Calculated properties

As [Imma] was studied in r2SCAN+D3(BJ), where its conventional cell volume (4 atoms) equals 84.67 Å³. cubic Mg2Ge was studied in PBEsol+D3(BJ), where its conventional cell volume equals 248.7 Å³ and its number of formula units Z equals 4.